DFT results

formula	symmetry	functional	result
CaNiGa3Ge	I4mm	r²SCAN	energy above hull 75 meV/atom; cohesive energy 3.61 eV/atom; states at Fermi level 0.30 per eV per atom; unenhanced Sommerfeld coefficient 4.26 mJ/(mol K²); density 6.01 g/cm³
TiCoGa2	Cmcm	r²SCAN	energy above hull 80 meV/atom; cohesive energy 4.15 eV/atom; states at Fermi level 0.48 per eV per atom; unenhanced Sommerfeld coefficient 4.52 mJ/(mol K²); density 7.33 g/cm³
TaNb2Rh	P4_2/mmc	r²SCAN	energy above hull 0.0 meV/atom; cohesive energy 6.90 eV/atom; states at Fermi level 0.49 per eV per atom; unenhanced Sommerfeld coefficient 4.64 mJ/(mol K²); density 11.45 g/cm³; formation energy with spin-orbit coupling -0.336 eV/atom
NpIr2P2	P4/nmm	r²SCAN	energy above hull 0.0 meV/atom; cohesive energy 6.07 eV/atom; states at Fermi level 0.32 per eV per atom; unenhanced Sommerfeld coefficient 3.75 mJ/(mol K²); density 13.9 g/cm³; formation energy with spin-orbit coupling -0.960 eV/atom
La3Pd8In	R3m	r²SCAN	energy above hull 68 meV/atom; cohesive energy 4.69 eV/atom; states at Fermi level 0.53 per eV per atom; unenhanced Sommerfeld coefficient 15.1 mJ/(mol K²); density 9.77 g/cm³
La8P3NSe4	R-3m	r²SCAN+rVV10	energy above hull 45 meV/atom; cohesive energy 5.79 eV/atom; states at Fermi level 0.36 per eV per atom; unenhanced Sommerfeld coefficient 13.4 mJ/(mol K²); density 5.97 g/cm³
SrAuGa2Ge	Imm2	r²SCAN	energy above hull 25 meV/atom; cohesive energy 3.48 eV/atom; states at Fermi level 0.32 per eV per atom; unenhanced Sommerfeld coefficient 3.75 mJ/(mol K²); density 7.70 g/cm³; formation energy with spin-orbit coupling -0.542 eV/atom
LaZnGe2	P2_1/m	r²SCAN	energy above hull 26 meV/atom; cohesive energy 3.89 eV/atom; states at Fermi level 0.30 per eV per atom; unenhanced Sommerfeld coefficient 2.80 mJ/(mol K²); density 6.74 g/cm³
Ba4Th3PuN8	R-3m	r²SCAN	energy above hull 47 meV/atom; cohesive energy 5.54 eV/atom; states at Fermi level 0.01 per eV per atom; unenhanced Sommerfeld coefficient 0.3 mJ/(mol K²); density 8.54 g/cm³; formation energy with spin-orbit coupling -1.334 eV/atom
La4CuAg3	P4/mmm	r²SCAN	energy above hull 21 meV/atom; cohesive energy 3.75 eV/atom; states at Fermi level 0.79 per eV per atom; unenhanced Sommerfeld coefficient 14.96 mJ/(mol K²); density 7.29 g/cm³
AgAu8Zn6	R-3	r²SCAN	energy above hull 52 meV/atom; cohesive energy 2.76 eV/atom; states at Fermi level 0.27 per eV per atom; unenhanced Sommerfeld coefficient 9.6 mJ/(mol K²); density 13.32 g/cm³; formation energy with spin-orbit coupling -0.155 eV/atom
Mg6PtAu2	P-62m	r²SCAN	energy above hull 0.0 meV/atom; cohesive energy 3.12 eV/atom; states at Fermi level 0.31 per eV per atom; unenhanced Sommerfeld coefficient 6.66 mJ/(mol K²); density 7.10 g/cm³; formation energy with spin-orbit coupling -0.590 eV/atom